Simulation summary

HSE06 gives orthorhombic ZnGeN2 in Pna2_1 a volume of the conventional unit cell (Z = 4) of 181.9 Å³. r2SCAN+rVV10 predicts that BaPtTe2 in Cmcm has a volume of the unit cell (Z = 4) of 532.8 Å³. MACE-MPA-0 (machine-learned potential) predicts that antifluorite Li2Se has a unit cell volume of 221.4 Å³, a number of atoms in the cell of 12 and a volume per atom of 18.45 Å³. PBEsol predicts that TiRuSb2O8 in Amm2 has a unit cell volume of 300.2 Å³ and a number of formula units Z of 2. r2SCAN+rVV10 gives Tl2Ba2GeSe5 in P-1 a volume of the unit cell (40 atoms) of 1237 Å³. r2SCAN predicts that MnO in Cm has a volume of the conventional unit cell of 154.5 Å³ and a number of atoms in the cell of 12. r2SCAN predicts that Sc4C2SbHF in P63mc has a volume of the unit cell (Z = 2) of 258.3 Å³. HSE06 predicts that Co2Pd2Ni5 in C2/m (remark: doubtful: it relaxed to a cell whose proportions differ from the given one's by over 8%) has a volume of the unit cell (Z = 2) of 228.3 Å³. r2SCAN+rVV10 gives TlCuFe2S4 in P4_122 a cell volume of 730.6 Å³ and a number of atoms in the cell of 32. GFN1-xTB (tight binding) predicts that Ag9Cu in C2/m has a unit cell volume of 369.0 Å³ and a number of atoms in the cell of 20. r2SCAN gives CaSc4B4ON2 in P3m1 a cell volume of 265.9 Å³ and a number of atoms in the cell of 24. rev-vdW-DF2 predicts that V6Pd2CuAu in Amm2 has a unit cell volume of 279.2 Å³ and a number of atoms in the cell of 20. LDA gives HfNi2Si2 in I4/mmm a conventional cell volume (10 atoms) of 129.0 Å³. r2SCAN+U gives CoTcO3 in R-3 a volume of the unit cell (hexagonal axes, Z = 6) of 324.3 Å³. r2SCAN predicts that FeV2Se4 in Pm has a cell volume of 141.3 Å³ and a number of formula units Z of 1. CAM-B3LYP+SOC gives BaCa3O4 in P4/mmm a cell volume of 128.9 Å³ and a number of formula units Z of 1. SevenNet-l3i5+D3(BJ) (machine-learned potential) gives Rb2LaYO4 in P2/m a unit cell volume (Z = 1) of 146.7 Å³ and a volume per atom of 18.34 Å³. r2SCAN+rVV10 predicts that Ti2Nb2Ru in R-3m has a cell volume (hexagonal axes) of 244.3 Å³ and a number of formula units Z of 3. PET-OMat-S (machine-learned potential) predicts that WRu in P-1 has a volume of the conventional unit cell of 59.98 Å³ and a number of atoms in the cell of 4. r2SCAN predicts that TiHf2NbSe8 in Cmm2 has a unit cell volume of 589.6 Å³ and a number of atoms in the cell of 24. r2SCAN+U predicts that CeVO4Cl in C2/m has a unit cell volume (28 atoms) of 465.1 Å³. PET-OMat-S (machine-learned potential) gives Co2PtPd in Pmmm a unit cell volume of 53.48 Å³ and a number of atoms in the cell of 4. EAM (force field) predicts that WPt2 in Immm has a unit cell volume of 96.48 Å³, a number of atoms in the cell of 6 and a volume per atom of 16.08 Å³. r2SCAN predicts that BaV2O6 in Fd-3m has a conventional cell volume of 930.2 Å³, a number of atoms in the cell of 72 and a volume per atom of 12.92 Å³. SevenNet-l3i5 (machine-learned potential) gives Al2Se3 in I4_1md a unit-cell volume of 574.9 Å³ and a number of atoms in the cell of 20. SCAN predicts that MgAgPtZn in F-43m has a unit cell volume (Z = 4) of 241.6 Å³ and a volume per atom of 15.10 Å³. r2SCAN predicts that ZrCo3 in R-3m has a unit-cell volume (hexagonal axes) of 480.6 Å³ and a number of atoms in the cell of 36. BEEF-vdW gives Bi7O5F11 in C2 (remark: it relaxed far from the starting structure) a conventional cell volume of 736.0 Å³, a number of atoms in the cell of 46 and a volume per atom of 16.00 Å³. PBE predicts that ScLuO3 in P3m1 has a cell volume V of 60.09 Å³ and a number of formula units Z of 1. r2SCAN+rVV10 predicts that C34H28O2 in P-1 has a unit cell volume of 585.6 Å³ and a number of atoms in the cell of 64. r2SCAN+rVV10 gives Pb4Se3Te in P4mm a unit cell volume of 242.4 Å³, a number of formula units Z of 1 and a volume per atom of 30.30 Å³. PBEsol gives hexagonal ZrO in P-62m a unit cell volume of 75.51 Å³ and a number of atoms in the cell of 6.